First-principles data

We ran r2SCAN with HSE06 band edges on the point defect Dy(La) in t-LaVO₄ (Δμ at the growth limit of lowest defect ΔHf) and found that its defect formation energy with EF halfway between the VBM and CBM is 0.38 eV.

When interstitial N in Hf3O3N2 [Cm] (in the growth that favours it most) is calculated with r2SCAN with HSE06 band edges (remark: further charges may be stable), the defect formation energy with EF halfway between the VBM and CBM is 2.55 eV.

We ran r2SCAN with HSE06 band edges on Li on Zn's site in Zn3O(SO4)2 [P21/m] (site 2e at 0.37 0.25 0.26, in the growth that favours it most) (remark: further charges may be stable) and found that its defect formation energy with EF halfway between the VBM and CBM is 0.12 eV.

When the point defect Mg(Cu) in Sr₃Mg₂Cu₂As₄ [P-3m1] (Δμ at the growth limit of lowest defect ΔHf) is calculated with r2SCAN with HSE06 band edges, the defect formation energy with EF halfway between the VBM and CBM is 1.09 eV.

When the point defect Cd(S) in MgCd₂S₃ [Imm2] (2b position, fractional coordinates 0, 0.5, 0.27, optimal growth conditions for forming the defect) is calculated with r2SCAN with HSE06 band edges, the defect formation energy with EF halfway between the VBM and CBM is 2.06 eV.

When the point defect V(Rb) in Rb₂Li₂SiO₄ [P-1] (2i site at (0.03, 0.15, 0.27), under the growth conditions most favorable for the defect) is calculated with r2SCAN with HSE06 band edges (remark: further charges may be stable), the defect formation energy with EF halfway between the VBM and CBM is -0.38 eV.

When the point defect V(Ge) in BeZnGe₂As₄ [I-42m] (Δμ at the growth limit of lowest defect ΔHf) is calculated with r2SCAN with HSE06 band edges, the defect formation energy with EF halfway between the VBM and CBM is 1.65 eV.

When F on O's site in CaGeO3 perovskite [Pnma] (site 4c at 0.49 0.25 0.57, in the growth that favours it most) is calculated with r2SCAN with HSE06 band edges, the defect formation energy with EF halfway between the VBM and CBM is -0.17 eV.

When the point defect P(O) in sapphire (Al₂O₃) (Δμ at the growth limit of lowest defect ΔHf) is calculated with r2SCAN with HSE06 band edges (remark: further charges may be stable), the defect formation energy with EF halfway between the VBM and CBM is 6.64 eV.

When the point defect N(O) in schafarzikite-type MgSb₂O₄ (8g site at (0.18, 0.68, 0.25), under growth conditions most favorable to the defect) is calculated with r2SCAN with HSE06 band edges, the defect formation energy with EF halfway between the VBM and CBM is 2.53 eV.

We ran r2SCAN with HSE06 band edges on the point defect V(Mg) in zincblende MgS (Δμ at the growth limit of lowest defect ΔHf) and found that its defect formation energy with EF halfway between the VBM and CBM is 2.08 eV.

We ran r2SCAN with HSE06 band edges on the point defect Oᵢ in NaLi₃SiO₄ [I4₁/a] (Δμ at the growth limit of lowest defect ΔHf) and found that its defect formation energy with EF halfway between the VBM and CBM is 2.21 eV.

We ran r2SCAN+rVV10 with HSE06 band edges on Si on Ga's site in GaPoBr [P21/c] (in the growth that favours it most) and found that its defect formation energy with EF halfway between the VBM and CBM is 0.79 eV.

When P on S's site in TiS2 [R-3m] (in the growth that favours it most) is calculated with r2SCAN+rVV10 with HSE06 band edges (remark: further charges may be stable), the defect formation energy with EF halfway between the VBM and CBM is 2.34 eV.

When the point defect Mg(In) in ordered CuInTe₀.₅S₁.₅ [C2] (Δμ at the growth limit of lowest defect ΔHf) is calculated with r2SCAN with HSE06 band edges, the defect formation energy with EF halfway between the VBM and CBM is 0.50 eV.

When the point defect Hf(Sc) in Sc₂Te₃ [Fddd] (16g site at (0.12, 0.12, 0.04), under growth conditions most favorable to the defect) is calculated with r2SCAN+rVV10 with HSE06 band edges, the defect formation energy with EF halfway between the VBM and CBM is -0.07 eV.

We ran r2SCAN with HSE06 band edges on the point defect Hᵢ in Bi₁₂SnO₂₀ [I23] (Δμ at the growth limit of lowest defect ΔHf) and found that its defect formation energy with EF halfway between the VBM and CBM is 0.16 eV.

We ran r2SCAN with HSE06 band edges on the point defect Ge(Si) in ordered Ge₀.₂₅Si₀.₇₅O₂ [P3₂21] (6c position, (x, y, z) = (0.23, 0.5, 0.68), growth chemical potentials minimizing the defect's E_form) (remark: further charges may be stable) and found that its defect formation energy with EF halfway between the VBM and CBM is 0.40 eV.

We ran r2SCAN with HSE06 band edges on the point defect N(O) in alpha-NdB₃O₆ (Wyckoff position 8f (0.11, 0.11, 0.71), at the chemical potential limit most favorable to the defect) and found that its defect formation energy with EF halfway between the VBM and CBM is 1.52 eV.

When the point defect S(F) in BaZnF₄ [Cmc2₁] (4a site at x = 0, y = 0.08, z = 0.55, growth conditions giving the lowest defect formation energy) is calculated with r2SCAN with HSE06 band edges (remark: further charges may be stable), the defect formation energy with EF halfway between the VBM and CBM is 2.00 eV.

We ran r2SCAN with HSE06 band edges on the point defect C(Ga) in hexagonal GaN (Δμ at the growth limit of lowest defect ΔHf) (remark: further charges may be stable) and found that its defect formation energy with EF halfway between the VBM and CBM is 4.14 eV.

We ran r2SCAN+rVV10 with HSE06 band edges on the point defect Tb(Mg) in alpha-Mg₃Bi₂ (1a site at x = 0, y = 0, z = 0, growth conditions giving the lowest defect formation energy) (remark: further charges may be stable) and found that its defect formation energy with EF halfway between the VBM and CBM is 0.05 eV.

We ran r2SCAN+rVV10 with HSE06 band edges on the point defect V(S) in ordered W₀.₅Mo₀.₅S₂ [P-6m2] (2g site at (0, 0, 0.38), under growth conditions most favorable to the defect) and found that its defect formation energy with EF halfway between the VBM and CBM is 1.78 eV.

We ran r2SCAN with HSE06 band edges on Er on Li's site in Li3NbO4 [I-43m] (in the growth that favours it most) (remark: further charges may be stable) and found that its defect formation energy with EF halfway between the VBM and CBM is -1.05 eV.